Computed values

Crystal & Space group & Theory & DMC cohesive energy [eV atom⁻¹] \\
\hline
Cs$_2$CI & I$\bar{4}$2d, #122 & diffusion Monte Carlo on cohesion (with LDA's fixed nodes) & 3.43 \\